DFT results

Ni$_{12}$SrSi$_6$ (No. 166) by DFT-r2SCAN -> interband contribution to ε$_2$ at 0.5 eV 70, interband contribution to ε$_2$ at 0.75 eV 48, interband contribution to ε$_2$ at 1 eV 34, interband contribution to ε$_2$ at 1.25 eV 25, interband contribution to ε$_2$ at 1.5 eV 19, interband contribution to ε$_2$ at 2 eV 16
Sr2Ag2BiSb (P-6m2) by r²SCAN+rVV10 -> interband contribution to ε$_2$ at 3 eV 13, interband contribution to ε$_2$ at 5 eV 7.0